Crystal & Space group & Theory & Calculated E$_{g}$ [eV] \\
\hline
rhombohedral Sr$_{7}$Hf(BO$_{3}$)$_{6}$ & R$\bar{3}$ & HSE06 & 6.12 \\